crystal; symmetry; theory; remark; result
YU3Bi4; Pm-3m; LDA; -; "volume of the unit cell 236.1 Å³; number of atoms in the cell 8"
Fe4Ni5Al10; I4/m; r2SCAN; -; "unit cell volume 466.6 Å³; number of formula units Z 2; volume per atom 12.28 Å³"
C14H16N6O4; P21; r2SCAN+rVV10; -; "unit cell volume 748.8 Å³; number of formula units Z 2; volume per atom 9.360 Å³"
C2ZnN2; I-42d; rVV10; doubtful: it relaxed to a cell whose proportions differ from the given one's by over 8%; cell volume (Z = 8) 766.5 Å³
BaLaNO; Pca21; MACE-MPA-0 (machine-learned potential); doubtful: it relaxed to a cell whose proportions differ from the given one's by over 8%; unit cell volume (Z = 4) 374.2 Å³
germanium; P-62m; PET-OMAD-S (machine-learned potential); doubtful: it relaxed to a cell whose proportions differ from the given one's by over 8%; cell volume (9 atoms) 164.8 Å³
yttrium orthoscandate; Pm-3m; PBE; -; cell volume V (Z = 1) 64.53 Å³
Nb3Pd2; I4/mmm; PET-OMat-S (machine-learned potential); -; "unit-cell volume 169.1 Å³; number of formula units Z 2"
ScGaAlN3; Cmmm; PBE; -; volume of the conventional unit cell (24 atoms) 241.8 Å³
ZnCuF4; I4/mcm; SevenNet-0 (machine-learned potential); -; "cell volume 267.2 Å³; number of atoms in the cell 24"
LiLuO2; I41/amd; r2SCAN; -; "cell volume V 189.3 Å³; number of atoms in the cell 16"
K2VBr2F4; I4/mmm; r2SCAN; -; "cell volume V 401.9 Å³; number of atoms in the cell 18"